Calculated properties

crystal, symmetry, system, theory, result
Mn9FeZnAl4B10, Amm2, -, r2SCAN, net magnetic moment 0.0 μB per atom
MoAs2, C2/m, -, r2SCAN, lowest optical phonon at the zone centre (negative if imaginary) 141.9 cm⁻¹
La2MgCu4Zn3, P-4m2, -, r2SCAN, colour CIELAB (L*) 82; colour CIELAB (a*) 0.00; colour CIELAB (b*) 3; colour CIELAB (C*) 3
LaPt5Si2, Immm, -, r2SCAN, resistivity times mean free path along worst axis 24.4 ×10⁻¹⁶ Ω m²
C7H10N2O2, P-1, -, r2SCAN+rVV10, nearest neighbours (C–H) 1.09 Å; nearest neighbours (C–N) 1.16 Å; nearest neighbours (C–O) 1.22 Å; nearest neighbours (C–C) 1.39 Å
A15 Ti3Au, -, -, "r2SCAN, corrected for spin-orbit coupling", formation energy -0.4 eV per atom
ordered Mg0.75Hg0.25Se, P-43m, "Tl-on-Hg substitution, 1 out of 4", SevenNet-0 (machine-learned potential), substitution energy -0.2 eV
Sr2LaBiO6, C2/m, -, r2SCAN shifted to the HSE06 gap, refractive index at 589 nm (along b) 2.03; refractive index at 589 nm (at 3° from a) 2.04; refractive index at 589 nm (nearly perpendicular to the ab plane) 2.06
calcium ferrite-type SrIn2O4, -, electrons, HSE06 with spin–orbit coupling, Seebeck coefficient at 600 K (doping 1e+18 per cm³) -417 μV/K; Seebeck coefficient at 600 K (doping 1e+19 per cm³) -226 μV/K; Seebeck coefficient at 600 K (doping 1e+20 per cm³) -76 μV/K
Pd4B, C2/c, -, r2SCAN, shear modulus 38 GPa; Young's modulus 106 GPa
Ti2ZrVGe2, P-4m2, -, PBEsol+DMFT, largest lasting moment of a d shell in the paramagnet 0.506 μB; largest instantaneous moment of a d shell 1.968 μB; mass enhancement of the quasiparticles 1.313
SnSc2Se2Te2, C2, C2 configuration, LC-ωPBE, theoretical band gap 5.2 eV
diamond cubic Sn, -, -, r2SCAN, interband ε2 (0.5 eV) 4.4; interband ε2 (0.75 eV) 6.1; interband ε2 (1 eV) 9.8; interband ε2 (1.25 eV) 22; interband ε2 (1.5 eV) 22; interband ε2 (2 eV) 14
CrVSe3, R-3, -, r2SCAN, states at the Fermi level 0.17 per eV per atom
lacunar spinel GaMo4S8, F-43m, -, r2SCAN, effective density of valence states at 300 K 3.4e+20 per cm³; distance to the next valence band of its spin 0.03 eV; distance to the valence top of the other spin 0.09 eV
Sc4HfCu5, P4/mmm, -, r2SCAN, volume 17 Å³ per atom